tetragonal IrGd2O5 [P42/m, tetragonal] / r²SCAN / unit cell volume: 446.4 Å³ / number of atoms in the cell: 32 / volume per atom: 13.95 Å³
hexagonal GaBNAs [P-6m2, hexagonal] / r2SCAN+D3(BJ) / cell volume V: 70.02 Å³ / number of formula units Z: 1
monoclinic SnAg2Au3 [C2/m, monoclinic] / r²SCAN / unit cell volume (12 atoms): 222.1 Å³
trigonal Zn2CdSe3 [P31m, trigonal] / HSE06 / cell volume V (12 atoms): 300.2 Å³
trigonal Pb2Ag2LaSr [P-3m1, trigonal] / r2SCAN+SOC / volume of the conventional unit cell (6 atoms): 171.2 Å³
trigonal V3C8O6 [P-31m, trigonal] / GGA-PBEsol / cell volume: 183.6 Å³ / number of atoms in the cell: 17
orthorhombic NiFePt2Co6 [Amm2, orthorhombic] / r²SCAN / cell volume V (20 atoms): 241.0 Å³
orthorhombic AuK3Te [Cmcm, orthorhombic] / r²SCAN / cell volume V: 797.8 Å³ / number of formula units Z: 4